First-principles data

r²SCAN gives Pd₃Rb₂Se₄ in #69 a unit cell volume of 988.6 Å³ and a number of formula units Z of 4.

PBE gives K2PdCl4 in P4/mmm a unit cell volume of 216.0 Å³ and a number of formula units Z of 1.

PBE+U predicts that Pt₃Eu₂Si₅ in #72 has a unit cell volume of 723.6 Å³ and a number of formula units Z of 4.

r²SCAN predicts that L21 SnNi₂Sc has a unit cell volume of 239.5 Å³, a number of formula units Z of 4 and a volume per atom of 14.97 Å³.

r²SCAN gives Heusler AlTiCu₂ a unit cell volume (16 atoms) of 213.9 Å³.

r²SCAN predicts that niobyl phosphate (NbO(PO₄)) in #33 has a unit cell volume (28 atoms) of 406.3 Å³ and a volume per atom of 14.51 Å³.

LDA gives CuPt₅P in #123 a unit cell volume of 100.2 Å³, a number of atoms in the cell of 7 and a volume per atom of 14.32 Å³.

LDA predicts that SbAsV₂O₈ in #3 has a unit cell volume of 174.2 Å³, a number of formula units Z of 1 and a volume per atom of 14.51 Å³.

r2SCAN+rVV10 predicts that SnCaBa in #129 has a unit cell volume of 230.0 Å³, a number of formula units Z of 2 and a volume per atom of 38.33 Å³.

EAM (force field) gives CoNi3 in I4/mmm a unit cell volume of 87.69 Å³ and a number of atoms in the cell of 8.

optB88-vdW predicts that TaSnS4 in P-6m2 has a unit cell volume (6 atoms) of 128.0 Å³.

PBE gives Al₃P₂As in #156 a unit cell volume of 130.3 Å³ and a number of atoms in the cell of 6.